DFT results

PdNi4Cu4In3 (P3m1, No. 156) was studied in r2SCAN meta-GGA, where its unit-cell volume (12 atoms) equals 162.7 Å³. Within SevenNet-l3i5 (machine-learned potential), Cr3NiAs4 (P-3m1) is found to have a conventional cell volume (Z = 1) of 126.6 Å³. Within DFT (PBEsol), Mn2Rh3Bi (P-3m1, No. 164) is found to have a conventional cell volume of 91.28 Å³, a number of formula units Z of 1 and a volume per atom of 15.21 Å³. Within HSE06 hybrid DFT, AuNi2InSn4 (P-3m1, No. 164) is found to have a unit-cell volume of 164.7 Å³, a number of formula units Z of 1 and a volume per atom of 20.59 Å³. W2CoAl3 (R-3m, No. 166) was studied in DFT (PBEsol), where its unit-cell volume (hexagonal axes, 18 atoms) equals 242.4 Å³. PbCdS2 (I4/mcm, No. 140) was studied in MACE-MPA-0 (machine-learned potential), where its cell volume equals 370.2 Å³ and its number of atoms in the cell equals 16. Within optB88-vdW, RhClIBr (C2, No. 5) is found to have a cell volume of 453.6 Å³ and a number of formula units Z of 4. Within DFT-LDA, KNaLiSb (R3m, No. 160) is found to have a unit-cell volume (hexagonal axes) of 360.2 Å³ and a number of formula units Z of 3. Within optB88-vdW, KNaMg2As2 (P4mm) is found to have a cell volume of 151.1 Å³, a number of formula units Z of 1 and a volume per atom of 25.18 Å³. Within r2SCAN meta-GGA, Ac2AgP2O (C2/m, No. 12) is found to have a conventional cell volume of 555.8 Å³ and a number of formula units Z of 4. Sn2Ge2SSe3 (Cmmm, No. 65) was studied in DFT (PBEsol), where its conventional cell volume equals 373.8 Å³ and its number of formula units Z equals 2. Nd2CuZn4Ga3 (P-4m2, No. 115) was studied in DFT (PBEsol), where its unit cell volume (Z = 1) equals 180.4 Å³. Ta6Sn2As (P-62m) was studied in HSE06 hybrid DFT, where its volume of the conventional unit cell (Z = 1) equals 164.3 Å³. SrO2 (Cmcm, No. 63) was studied in r2SCAN meta-GGA, where its unit-cell volume (Z = 4) equals 209.3 Å³ and its volume per atom equals 17.44 Å³. Zr4S5SeTe2 (Pm, No. 6) was studied in r²SCAN+D3(BJ), where its volume of the conventional unit cell equals 309.2 Å³ and its number of atoms in the cell equals 12. Na3SbS4 (Cmc2_1, No. 36) was studied in DFT (PBE), where its unit cell volume equals 770.2 Å³ and its number of atoms in the cell equals 32. Within DFT (PBEsol), Ti2RuCu (Fm-3m, No. 225) is found to have a unit-cell volume of 225.3 Å³ and a number of formula units Z of 4. Within DFT (PBE), SmPd2In (Fm-3m, No. 225) is found to have a unit-cell volume (16 atoms) of 326.7 Å³. Within r²SCAN+D3(BJ), Zr3S3SeTe2 (Cm) is found to have a unit cell volume (18 atoms) of 474.9 Å³ and a volume per atom of 26.38 Å³. CaTe2 (Pa-3, No. 205) was studied in r2SCAN meta-GGA, where its cell volume V equals 434.5 Å³, its number of atoms in the cell equals 12 and its volume per atom equals 36.21 Å³. BaLa3Sb3 (R3c) was studied in r2SCAN meta-GGA, where its cell volume (hexagonal axes) equals 1459 Å³ and its number of atoms in the cell equals 42. Within r2SCAN meta-GGA, KTiW2Si6N12 (P-62m, No. 189) is found to have a volume of the unit cell (Z = 1) of 262.5 Å³ and a volume per atom of 11.93 Å³. Within r2SCAN meta-GGA, MnZnP7 (P1, No. 1) is found to have a unit cell volume of 140.9 Å³ and a number of atoms in the cell of 9. Within HSE06+D3, MoSe2 (P6_3/mmc, No. 194) is found to have a unit cell volume (6 atoms) of 112.9 Å³.